HSE06 run on Li2TiS3 (space group C2/m) finished: unit cell volume = 390.0 Å³, number of atoms in the cell = 24
PBEsol run on Ba2ZnO2Br2 (space group C2/m) finished: unit cell volume (14 atoms) = 336.9 Å³, volume per atom = 24.06 Å³
PBEsol run on Hf2TiPd4Bi4 (space group Pm) finished: cell volume V (Z = 1) = 234.3 Å³
r2SCAN run on Sr4CaCd (space group P4/mmm) finished: unit-cell volume = 277.5 Å³, number of atoms in the cell = 6